First-principles data

Ag8Mn in I4/mmm, #139 | PBEsol (remark: not the ground state) | conventional cell volume (18 atoms) 296.6 Å³
SCl8 in P1 | HSE06+D3 | cell volume V (9 atoms) 263.2 Å³
ZnV4C2As in P-6m2, #187 | HSE12s | unit-cell volume 92.65 Å³ | number of formula units Z 1
Co2AlSi2 in P-3m1 | PET-MAD-S 1.6 (machine-learned potential) | unit cell volume 60.12 Å³ | number of atoms in the cell 5 | volume per atom 12.03 Å³
Cr4GeC2S in P-6m2, #187 | r2SCAN | unit cell volume (Z = 1) 94.56 Å³
AlCuW in P3_112, #151 | HISS+SOC | unit cell volume (9 atoms) 128.6 Å³
In3NiLa4 in Pmm2, #25 | r²SCAN+rVV10 | conventional cell volume (Z = 1) 238.8 Å³
AuAgBr2 in P3m1, #156 | PBE+D3(BJ) | unit cell volume (Z = 2) 211.2 Å³
NiIrSi in F-43m, #216 | LDA | volume of the unit cell 162.0 Å³ | number of formula units Z 4 | volume per atom 13.50 Å³
NaAlAsH in P63mc | PET-MAD-S 1.6 (machine-learned potential) | conventional cell volume 149.5 Å³ | number of atoms in the cell 8 | volume per atom 18.69 Å³
W2RbO6 in Fm-3m, #225 | PBEsol | conventional cell volume 467.6 Å³ | number of formula units Z 4
CuRu4MoNb2 in P4/mmm, #123 | PBEsol | unit cell volume 115.5 Å³ | number of atoms in the cell 8
HoH2O2Cl in P2_1/m, #11 | mBEEF | unit cell volume 146.6 Å³ | number of atoms in the cell 12 | volume per atom 12.22 Å³
Sn5GaMn6Sc in P-6m2, #187 | r2SCAN | unit-cell volume 236.9 Å³ | number of formula units Z 1
antifluorite Li2O | LDA | unit cell volume (12 atoms) 92.39 Å³
AlGaTe3 in Cc, #9 | r²SCANh+SOC | cell volume V (20 atoms) 647.8 Å³
LiAuPtTi in I-4m2, #119 | AM05 | unit-cell volume (Z = 2) 118.1 Å³
Rh5Pd3Ta in Imm2, #44 | HSE06 | unit cell volume 256.5 Å³ | number of atoms in the cell 18
La2CaSe3 in P-3m1, #164 | PBEsol | unit cell volume 160.0 Å³ | number of formula units Z 1
Cd6Te3S2Se in Cm, #8 | r2SCAN | unit cell volume (24 atoms) 735.5 Å³
Hf4C2AsS in P-6m2, #187 | PBEsol | volume of the conventional unit cell (Z = 1) 120.3 Å³
LaMg3In2 in Immm | r2SCAN | volume of the unit cell (24 atoms) 631.9 Å³
LuYLi2SeS3 in Pm, #6 | AM05 | unit cell volume (8 atoms) 160.8 Å³
Sn4ZnPt3Ba2 in P-4m2, #115 | r2SCAN | cell volume (10 atoms) 244.2 Å³